Calculated properties

orthorhombic Sc2Rh5Sn in Pbam, orthorhombic; r²SCAN; mean atoms-in-molecules (AIM) charge on Sc 1.60 e; mean atoms-in-molecules (AIM) charge on Rh -0.73 e; mean atoms-in-molecules (AIM) charge on Sn 0.43 e
YAl0.125V0.875O3 in Pnma, orthorhombic, randomly mixed alloy; HSE06; calculated electronic band gap 2.41 eV